At the r²SCAN+U level, MnSbO$_4$ (#8) shows a net spin moment with SOC of 4.00 μB per formula unit.
According to r²SCAN, Ni6AuZn2 (C2/m) has a net spin moment with SOC of 2.41 μB per formula unit.
According to r²SCAN+rVV10, Ba2Sr5Sb3O2 (I4/mmm) has a net spin moment with SOC of 0.74 μB per formula unit.
At the r²SCAN level, Sc$_2$Zn$_3$Sn (#69) shows a net spin moment with SOC of 0.43 μB per formula unit.
At the r²SCAN+rVV10 level, Y$_4$Rh$_3$Bi$_8$ (#115) shows a net spin moment with SOC of 0.82 μB per formula unit.
At the r²SCAN level, NaAmPO$_4$ (#156) shows a net spin moment with SOC of 6.87 μB per formula unit.
At the r²SCAN level, W$_2$Co$_{21}$B$_6$ (#225) shows a net spin moment with SOC of 24.38 μB per formula unit.
At the r²SCAN+rVV10 level, CaAg$_2$PbCl$_8$ (#10) shows a net spin moment with SOC of 0.44 μB per formula unit.
At the r²SCAN level, Ti$_3$V$_3$Au$_2$ (#25) shows a net spin moment with SOC of 0.71 μB per formula unit.